Calculated properties

Formula, Space group, Method, Result
Zn₃Al, "Pmmm, No. 47", r2SCAN, Vzz(Al) 0.33 ×10²¹ V/m²; asymmetry parameter of the electric field gradient at Al 0.92; magnitude of e²qQ/h at the Al site 1.18 MHz; highest nuclear quadrupole resonance frequency of aluminum 0.316 MHz
Ra₂CeOsO₆, "Fm3̄m, No. 225", r2SCAN, Vzz(Ra) -3.49 ×10²¹ V/m²; asymmetry parameter of the electric field gradient at Ra 0.40; Vzz(O) 5.06 ×10²¹ V/m²; asymmetry parameter of the electric field gradient at O 0.32; magnitude of e²qQ/h at the O site 3.13 MHz; highest nuclear quadrupole resonance frequency of oxygen 0.923 MHz
NbVO₄, "C2/m, No. 12", r2SCAN+U, Vzz(Nb) 2.68 ×10²¹ V/m²; asymmetry parameter of the electric field gradient at Nb 0.95; magnitude of e²qQ/h at the Nb site 20.7 MHz; highest nuclear quadrupole resonance frequency of niobium 3.19 MHz; Vzz(V) -7.77 ×10²¹ V/m²; asymmetry parameter of the electric field gradient at V 0.19
PtGeF₆, "C2/m, No. 12", r2SCAN+rVV10, Vzz(Ge) -15.6 ×10²¹ V/m²; asymmetry parameter of the electric field gradient at Ge 0.06; magnitude of e²qQ/h at the Ge site 73.9 MHz; highest nuclear quadrupole resonance frequency of germanium 12.3 MHz
TlPuS₂, "R3̄m, No. 166", r2SCAN+rVV10, Vzz(Tl) -5.73 ×10²¹ V/m²; asymmetry parameter of the electric field gradient at Tl 0.03; Vzz(S) 1.72 ×10²¹ V/m²; asymmetry parameter of the electric field gradient at S 0.49; magnitude of e²qQ/h at the S site 2.89 MHz; highest nuclear quadrupole resonance frequency of sulfur 1.50 MHz
CrFeIr₂, "Pmmm, No. 47", r2SCAN, Vzz(Cr) -1.41 ×10²¹ V/m²; asymmetry parameter of the electric field gradient at Cr 0.94; magnitude of e²qQ/h at the Cr site 5.10 MHz; highest nuclear quadrupole resonance frequency of chromium 2.90 MHz; Vzz(Fe) -2.00 ×10²¹ V/m²
Ca₂FeCoB₂, "P4̄m2, No. 115", r2SCAN+rVV10, Vzz(Co) 4.07 ×10²¹ V/m²; asymmetry parameter of the electric field gradient at Co 0.00; magnitude of e²qQ/h at the Co site 41.4 MHz; highest nuclear quadrupole resonance frequency of cobalt 8.87 MHz; Vzz(B) 1.20 ×10²¹ V/m²; asymmetry parameter of the electric field gradient at B 0.26
Rb2NaMgBr5, Cmc21, r2SCAN+rVV10, Vzz(Na) -1.26 ×10²¹ V/m²; asymmetry parameter of the electric field gradient at Na 0.76; magnitude of e²qQ/h at the Na site 3.17 MHz; highest nuclear quadrupole resonance frequency of sodium 1.73 MHz; Vzz(Mg) -0.89 ×10²¹ V/m²; asymmetry parameter of the electric field gradient at Mg 0.65
rubidium tetrathiophosphate, "Pnma, No. 62", r2SCAN+rVV10, Vzz(P) 0.46 ×10²¹ V/m²; asymmetry parameter of the electric field gradient at P 0.76
La3Co2In4, P-6, r2SCAN, Vzz(La) 2.79 ×10²¹ V/m²; asymmetry parameter of the electric field gradient at La 0.26; magnitude of e²qQ/h at the La site 13.9 MHz; highest nuclear quadrupole resonance frequency of lanthanum 2.96 MHz
LaYC, "C2/m, No. 12", r2SCAN+rVV10, Vzz(La) -10.4 ×10²¹ V/m²; asymmetry parameter of the electric field gradient at La 0.72; magnitude of e²qQ/h at the La site 52.0 MHz; highest nuclear quadrupole resonance frequency of lanthanum 10.5 MHz; Vzz(Y) 2.84 ×10²¹ V/m²; asymmetry parameter of the electric field gradient at Y 0.74
ZrVSi, "I4/mmm, No. 139", r2SCAN, Vzz(Zr) -3.37 ×10²¹ V/m²; asymmetry parameter of the electric field gradient at Zr 0.00; magnitude of e²qQ/h at the Zr site 14.3 MHz; highest nuclear quadrupole resonance frequency of zirconium 4.30 MHz; Vzz(V) 0.87 ×10²¹ V/m²; asymmetry parameter of the electric field gradient at V 0.79